Computed values

Zr3PtAl3Si2 (P-62m) by DFT-r2SCAN → total spin moment per formula unit 1.05 μB
In2Te (P4/nmm, tetragonal) by DFT-PBEsol → net magnetic moment 0.00 μB/formula unit
Sr6TiMnSn2O14 (Amm2, orthorhombic) by DFT-r2SCAN (remark: another spin order may be lower) → magnetic moment 3.00 μB/formula unit
dimanganese arsenide (F-43m, cubic) by mBEEF → total magnetic moment per formula unit 3.28 μB
Na3CuTa2Sb2O12 (P42/n) by DFT-r2SCAN → total spin moment 0.00 μB per formula unit
Lu2HfO5 (Imm2, orthorhombic) by DFT-r2SCAN → total magnetic moment per formula unit 0.00 μB
ThAg2P2 (P-3m1, trigonal) by DFT-r2SCAN → net magnetic moment per f.u. 0.00 μ_B
Cs12Ag5Bi6CuBr36 (C2/m) by DFT-HSE06 → net moment per formula unit 0.00 μB